Calculated properties

We ran r2SCAN+rVV10 on CaIn2I8 (C2/m) and found that its magnitude of e²qQ/h at the In site is 94.3 MHz and its highest nuclear quadrupole resonance frequency of indium is 15.0 MHz.
We ran DFT (r2SCAN) on Ti3IrAl2N (Fd-3m) and found that its magnitude of e²qQ/h at the Al site is 2.03 MHz, its highest nuclear quadrupole resonance frequency of aluminum is 0.610 MHz, its electric field gradient Vzz at N is -0.50 ×10²¹ V/m², its N quadrupolar asymmetry parameter ηQ is 0.00, its magnitude of e²qQ/h at the N site is 0.246 MHz and its highest nuclear quadrupole resonance frequency of nitrogen is 0.184 MHz.
We ran r2SCAN+rVV10 on Cu2MoS4 (P-42m) and found that its magnitude of e²qQ/h at the Mo site is 1.59 MHz, its highest nuclear quadrupole resonance frequency of molybdenum is 0.477 MHz, its electric field gradient Vzz at S is 3.43 ×10²¹ V/m², its S quadrupolar asymmetry parameter ηQ is 0.92, its magnitude of e²qQ/h at the S site is 5.75 MHz and its highest nuclear quadrupole resonance frequency of sulfur is 3.26 MHz.
When C18H17NO2S (P21) is calculated with r2SCAN+rVV10, the magnitude of e²qQ/h at the S site is 45.5 MHz and the highest nuclear quadrupole resonance frequency of sulfur is 24.1 MHz.
We ran DFT (r2SCAN) on ScNbRh6 (P-6m2) and found that its magnitude of e²qQ/h at the Nb site is 5.35 MHz and its highest nuclear quadrupole resonance frequency of niobium is 0.892 MHz.
We ran DFT (r2SCAN) on BaGaTeO6 (P-31c) and found that its magnitude of e²qQ/h at the Ga site is 5.47 MHz, its highest nuclear quadrupole resonance frequency of gallium is 2.74 MHz, its electric field gradient Vzz at Te is 1.46 ×10²¹ V/m², its Te quadrupolar asymmetry parameter ηQ is 0.00, its electric field gradient Vzz at O is -8.62 ×10²¹ V/m² and its O quadrupolar asymmetry parameter ηQ is 0.80.
We ran r2SCAN+rVV10 on BaCaMnS3 (Cmcm) and found that its magnitude of e²qQ/h at the Ca site is 0.546 MHz, its highest nuclear quadrupole resonance frequency of calcium is 0.117 MHz, its electric field gradient Vzz at Mn is -2.94 ×10²¹ V/m², its Mn quadrupolar asymmetry parameter ηQ is 0.29, its magnitude of e²qQ/h at the Mn site is 23.5 MHz and its highest nuclear quadrupole resonance frequency of manganese is 6.93 MHz.
We ran DFT (r2SCAN) on CaZn2Al3 (P6/mmm) and found that its magnitude of e²qQ/h at the Zn site is 12.2 MHz, its highest nuclear quadrupole resonance frequency of zinc is 3.65 MHz, its electric field gradient Vzz at Al is 0.25 ×10²¹ V/m², its Al quadrupolar asymmetry parameter ηQ is 0.10, its magnitude of e²qQ/h at the Al site is 0.892 MHz and its highest nuclear quadrupole resonance frequency of aluminum is 0.267 MHz.